Computed values

* V5RbS8 (Cm): DFT (r2SCAN) average phonon frequency 231 cm-1, Debye temperature θ_D from the average phonon frequency 442 K, maximum phonon gap 0 cm-1, ZPE 42.9 meV/atom, specific heat c_v at 298 K 0.522 J/(g K)
* SrZnSe2O8 (R-3): DFT (r2SCAN) centroid of the Sr-projected phonon DOS 86 cm-1, centroid of the Zn-projected phonon DOS 163 cm-1, centroid of the Se-projected phonon DOS 338 cm-1, centroid of the O-projected phonon DOS 446 cm-1
* NiLaBN (P4/nmm): DFT (r2SCAN) centroid of the La-projected phonon DOS 131 cm-1, centroid of the Ni-projected phonon DOS 189 cm-1, centroid of the B-projected phonon DOS 511 cm-1, centroid of the N-projected phonon DOS 439 cm-1
* B1 InN: DFT (r2SCAN) centroid of the In-projected phonon DOS 156 cm-1, centroid of the N-projected phonon DOS 405 cm-1
* SmScO3 (Pnma): DFT (r2SCAN) centroid of the Sm-projected phonon DOS 132 cm-1, centroid of the Sc-projected phonon DOS 303 cm-1, centroid of the O-projected phonon DOS 402 cm-1
* C40 NbSi2: DFT (r2SCAN) centroid of the Nb-projected phonon DOS 221 cm-1, centroid of the Si-projected phonon DOS 298 cm-1
* CrCuGeS4 (Imma): DFT (r2SCAN) centroid of the Cu-projected phonon DOS 131 cm-1, centroid of the Cr-projected phonon DOS 243 cm-1, centroid of the Ge-projected phonon DOS 167 cm-1, centroid of the S-projected phonon DOS 278 cm-1
* VHfSi (P4/nmm): DFT (r2SCAN) centroid of the Hf-projected phonon DOS 132 cm-1, centroid of the V-projected phonon DOS 254 cm-1, centroid of the Si-projected phonon DOS 350 cm-1
* Ti2Se (Pnnm): DFT (r2SCAN) centroid of the Ti-projected phonon DOS 224 cm-1, centroid of the Se-projected phonon DOS 192 cm-1
* Hg3Te2Br2 (I213): r2SCAN+rVV10 centroid of the Hg-projected phonon DOS 62 cm-1, centroid of the Te-projected phonon DOS 114 cm-1, centroid of the Br-projected phonon DOS 76 cm-1
* InMn2AgTe4 (I-42m): r2SCAN+rVV10 centroid of the Ag-projected phonon DOS 79 cm-1, centroid of the Mn-projected phonon DOS 156 cm-1, centroid of the In-projected phonon DOS 116 cm-1, centroid of the Te-projected phonon DOS 105 cm-1
* MnZnY2O6 (P21/c): r2SCAN+U centroid of the Y-projected phonon DOS 182 cm-1, centroid of the Zn-projected phonon DOS 186 cm-1, centroid of the Mn-projected phonon DOS 349 cm-1, centroid of the O-projected phonon DOS 428 cm-1
* MgPd5P (P4/mmm): DFT (r2SCAN) centroid of the Mg-projected phonon DOS 234 cm-1, centroid of the Pd-projected phonon DOS 141 cm-1, centroid of the P-projected phonon DOS 282 cm-1
* Bi2TmO4Cl (P4/mmm): DFT (r2SCAN) centroid of the Tm-projected phonon DOS 125 cm-1, centroid of the Bi-projected phonon DOS 118 cm-1, centroid of the O-projected phonon DOS 404 cm-1, centroid of the Cl-projected phonon DOS 120 cm-1
* UCaBa2O6 (P21/c): DFT (r2SCAN) centroid of the Ba-projected phonon DOS 94 cm-1, centroid of the Ca-projected phonon DOS 244 cm-1, centroid of the U-projected phonon DOS 170 cm-1, centroid of the O-projected phonon DOS 337 cm-1
* WMo3Se2S6 (P-6m2): r2SCAN+rVV10 centroid of the W-projected phonon DOS 173 cm-1, centroid of the Mo-projected phonon DOS 243 cm-1, centroid of the Se-projected phonon DOS 198 cm-1, centroid of the S-projected phonon DOS 322 cm-1
* TiSc2Ag2S6 (P-31m): DFT (r2SCAN) centroid of the Ag-projected phonon DOS 57 cm-1, centroid of the Sc-projected phonon DOS 213 cm-1, centroid of the Ti-projected phonon DOS 182 cm-1, centroid of the S-projected phonon DOS 238 cm-1
* Ag6GeO8Se (I41/amd): DFT (r2SCAN) average phonon frequency 286 cm-1, Debye temperature θ_D from the average phonon frequency 549 K, maximum phonon gap 236 cm-1, ZPE 53.2 meV/atom, specific heat c_v at 298 K 0.352 J/(g K)
* matlockite-type PrOCl: DFT (r2SCAN) centroid of the Pr-projected phonon DOS 140 cm-1, centroid of the O-projected phonon DOS 411 cm-1, centroid of the Cl-projected phonon DOS 158 cm-1
* TiMnBa2O6 (R-3m): r2SCAN+U centroid of the Ba-projected phonon DOS 109 cm-1, centroid of the Mn-projected phonon DOS 326 cm-1, centroid of the Ti-projected phonon DOS 310 cm-1, centroid of the O-projected phonon DOS 403 cm-1
* Ni9Mg2La (R-3m): DFT (r2SCAN) centroid of the La-projected phonon DOS 111 cm-1, centroid of the Mg-projected phonon DOS 227 cm-1, centroid of the Ni-projected phonon DOS 184 cm-1
* Nb3ICl7 (P3m1): r2SCAN+rVV10 centroid of the Nb-projected phonon DOS 211 cm-1, centroid of the I-projected phonon DOS 126 cm-1, centroid of the Cl-projected phonon DOS 208 cm-1
* MoPt (Pmma): DFT (r2SCAN) centroid of the Mo-projected phonon DOS 192 cm-1, centroid of the Pt-projected phonon DOS 136 cm-1
* ScK3Sb2O6 (P-3m1): DFT (r2SCAN) centroid of the K-projected phonon DOS 139 cm-1, centroid of the Sc-projected phonon DOS 264 cm-1, centroid of the Sb-projected phonon DOS 183 cm-1, centroid of the O-projected phonon DOS 370 cm-1